Computed values

| Crystal | Symmetry | Theory | Result |
|---|---|---|---|
| TiMnFe4 | F-43m | DFT (PBEsol) | unit-cell volume 286.0 Å³; number of formula units Z 4; volume per atom 11.92 Å³ |
| BaLa$_{2}$Co intermetallic | #164 | DFT (PBEsol) | unit cell volume (4 atoms) 137.6 Å³; volume per atom 34.39 Å³ |
| lithium cobalt iron oxide (Li$_{3}$Co$_{2}$FeO$_{6}$) | #12 | r²SCAN+U | unit cell volume (Z = 2) 193.4 Å³ |
| MnNdOTe$_{2}$ | #12 | DFT (PBEsol) | unit cell volume 418.8 Å³; number of atoms in the cell 20; volume per atom 20.94 Å³ |
| As$_{2}$GaKO$_{7}$ | #2 | DFT (r2SCAN) | conventional cell volume 305.1 Å³; number of atoms in the cell 22 |
| sodium rhodium sulfide (NaRh$_{4}$S$_{8}$) | #160 | DFT (r2SCAN) | conventional cell volume (hexagonal axes, 39 atoms) 850.6 Å³; volume per atom 21.81 Å³ |
| strontium silver silicide (Sr$_{2}$AgSi$_{3}$) | #69 | DFT (r2SCAN) | unit cell volume 1148 Å³; number of formula units Z 8 |
| paraelectric LiNbO$_{3}$ | - | hybrid DFT (HSE06) | cell volume (hexagonal axes, 30 atoms) 315.0 Å³ |
| Zr18B | R-3m | DFT (r2SCAN) | volume of the unit cell (hexagonal axes) 1302 Å³; number of formula units Z 3 |
| copper aluminum sulfide (Cu$_{3}$AlS$_{4}$) | #121 | DFT (r2SCAN) | conventional cell volume 286.2 Å³; number of atoms in the cell 16; volume per atom 17.89 Å³ |
| Mg$_{2}$HfZn$_{3}$ intermetallic | #123 | hybrid DFT (HSE06) | volume of the unit cell (6 atoms) 107.3 Å³ |
| cubic perovskite O$_{3}$PbSn | #221 | DFT (PBEsol) | unit cell volume 67.25 Å³; number of formula units Z 1 |
| C$_{2}$HfSi | #186 | DFT (PBE) | unit-cell volume 106.4 Å³; number of formula units Z 2 |
| CsCl-type CoGa | - | HISS | cell volume V 22.37 Å³; number of formula units Z 1 |
| chalcopyrite AgInSe2 | I-42d | PET-OMat-S (machine-learned potential) | cell volume 463.7 Å³; number of atoms in the cell 16 |
| V4O7 | P-1 | optB88-vdW | unit cell volume 222.4 Å³; number of atoms in the cell 22; volume per atom 10.11 Å³ |